Computed values

formula & symmetry & theory & Drude plasma frequency [eV] \\
\hline
orthorhombic PdBaGe2 & Cmcm, no. 63 & r2SCAN, from the optical spectrum & 4.33 \\